First-principles data

Calculations on TaCo3 [Pmmn] with PBEsol+DMFT yield a Sommerfeld coefficient γ of 32.128 mJ/(mol K²).